Computed values

The XPS W 4f signal of ordered W<sub>0.25</sub>Mo<sub>0.75</sub>Se<sub>2</sub> (P-6m2) (reference: tungsten, in space group 229) was studied in DFT (r2SCAN), where its binding energy from the valence band top equals 31.78 eV, its binding energy shift equals 0.38 eV, its initial state part of the shift equals 0.28 eV and its screening part of the shift equals 0.10 eV.